PBEsol+DMFT at 600 K with a fixed double counting run on HgVCl3 (Cmcm), double counting: fixed, kelvin: 600 finished: DMFT magnetic-ion character of the band-edge states (lesser of the two edge values, 0 if there is no gap or a broad band defines it) = 0.0 %
PBEsol+DMFT at 600 K with a fixed double counting run on CsTiTe2 (C2/m), double counting: fixed, kelvin: 600 finished: DMFT magnetic-ion character of the band-edge states (lesser of the two edge values, 0 if there is no gap or a broad band defines it) = 0.0 %
PBEsol+DMFT at 600 K run on layered perovskite Sr2MoO4 (I4/mmm), double counting: following, kelvin: 600 finished: DMFT magnetic-ion character of the band-edge states (lesser of the two edge values, 0 if there is no gap or a broad band defines it) = 0.0 %
PBEsol+DMFT at 600 K run on NiMnS2 (R-3m), double counting: following, kelvin: 600 finished: DMFT magnetic-ion character of the band-edge states (lesser of the two edge values, 0 if there is no gap or a broad band defines it) = 28 %